Formula  Symmetry  Theory  Formation enthalpy [eV atom⁻¹]  measured
K2TiS2F2  No. 12  r2SCAN+rVV10  -2.46  -
V7As  No. 229  DFT-PBEsol  -0.19  -
KVO3  Amm2  DFT-r2SCAN  -2.50  KVO3 (orthorhombic, Pbcm): formation enthalpy = -1170 kJ/mol
Mg2Hg2SeTe3  No. 6  DFT-PBEsol  -0.50  -